Mn4CoRu (space group Cmmm) | r²SCAN | spin-wave bandwidth: 366 meV
HfMnP (space group Pnma) | r²SCAN | spin-wave bandwidth: 379 meV
La2ScGe2 (space group P4/mbm) | r²SCAN | spin-wave bandwidth: 80 meV
Ni3RhS6 (space group R3) | r²SCAN | spin-wave bandwidth: 492 meV